{"compound": "ZrRu₆Si₅", "space_group": "Cmmm, no. 65", "method": "hybrid DFT (HSE06)", "conventional cell volume (Z = 2) [Å³]": 311.1, "volume per atom [Å³]": 12.96}
{"compound": "Ac₂HgS₄", "space_group": "I4̄2d, no. 122", "method": "DFT (r2SCAN)", "unit cell volume [Å³]": 879.5, "number of formula units Z": 4}
{"compound": "Sr₂TiRuO₆", "space_group": "P4/mbm, no. 127", "method": "DFT (PBE)", "volume of the unit cell (Z = 2) [Å³]": 245.8, "volume per atom [Å³]": 12.29}
{"compound": "Zr₄AgAl₃", "space_group": "Pmmm, no. 47", "method": "TPSS", "conventional cell volume [Å³]": 153.8, "number of formula units Z": 1}
{"compound": "Sr₂Mg₂SiGe", "space_group": "Pmma, no. 51", "method": "DFT (PBEsol)", "unit cell volume [Å³]": 304.3, "number of formula units Z": 2}
{"compound": "In₃Al₂Sb₂As₃", "space_group": "Imm2, no. 44", "method": "DFT (PBEsol)", "cell volume [Å³]": 567.6, "number of atoms in the cell": 20}
{"compound": "CsVTe3", "space_group": "C2221", "method": "PET-OMat-S (machine-learned potential)", "conventional cell volume [Å³]": 743.0, "number of formula units Z": 4}
{"compound": "Sn₃C₅", "space_group": "P4̄3m, no. 215", "method": "PET-MAD-S 1.6 (machine-learned potential)", "unit-cell volume (Z = 1) [Å³]": 103.1}
{"compound": "LiYb₂YSeS₃", "space_group": "Pnma, no. 62", "method": "DFT (r2SCAN)", "unit cell volume (32 atoms) [Å³]": 703.0, "volume per atom [Å³]": 21.97}
{"compound": "cubic perovskite BaZrO₃", "method": "DFT (PBE)", "unit cell volume [Å³]": 75.97, "number of formula units Z": 1}
{"compound": "hexagonal Ni₃Sn", "method": "OFR2", "cell volume [Å³]": 99.60, "number of formula units Z": 2}
{"compound": "NbRuN₂", "space_group": "Pmc2₁, no. 26", "method": "AM05", "unit-cell volume (8 atoms) [Å³]": 91.50}
{"compound": "BeB₂O₄", "space_group": "I4̄2d, no. 122", "method": "hybrid DFT (HSE06)", "cell volume (28 atoms) [Å³]": 182.3, "volume per atom [Å³]": 6.510}
{"compound": "Al2GaPAs2", "space_group": "Imm2", "method": "DFT (PBEsol)", "unit cell volume (12 atoms) [Å³]": 263.6, "volume per atom [Å³]": 21.97}
{"compound": "cubic NaClO₃", "method": "RPBE", "conventional cell volume (20 atoms) [Å³]": 332.2}
{"compound": "In2Te", "space_group": "P63/mmc", "method": "r²SCAN-L", "unit cell volume [Å³]": 196.1, "number of atoms in the cell": 6}
{"compound": "Ga₄P₂AsSb", "space_group": "P4̄m2, no. 115", "method": "DFT (r2SCAN)", "unit-cell volume [Å³]": 182.7, "number of formula units Z": 1}
{"compound": "Sr₂IrO₄", "space_group": "I4/mmm, no. 139", "method": "DFT (LDA)", "remark": "doubtful", "conventional cell volume [Å³]": 187.0, "number of formula units Z": 2}
{"compound": "LiBa₂₄Sb₆I₂₉", "space_group": "Cm, no. 8", "method": "HSEsol", "unit-cell volume (120 atoms) [Å³]": 5700}
{"compound": "V₄GePN₂", "space_group": "P6̄m2, no. 187", "method": "hybrid DFT (HSE06)", "volume of the unit cell [Å³]": 88.18, "number of atoms in the cell": 8}
{"compound": "Tm4Ga3Si", "space_group": "Pmm2", "method": "DFT (r2SCAN)", "cell volume [Å³]": 176.3, "number of formula units Z": 1}
{"compound": "HfCo₂Ga", "space_group": "Fm3̄m, no. 225", "method": "TPSS", "cell volume V (16 atoms) [Å³]": 212.8, "volume per atom [Å³]": 13.30}
{"compound": "Mg₂Cu₃Zn₃", "space_group": "Amm2, no. 38", "method": "vdW-DF2", "remark": "doubtful: this method may have relaxed the cell to another structure than the given one", "volume of the conventional unit cell [Å³]": 263.2, "number of atoms in the cell": 16}
{"compound": "Al₅P₂As₃", "space_group": "I4̄m2, no. 119", "method": "DFT (LDA)", "unit cell volume [Å³]": 427.3, "number of formula units Z": 2}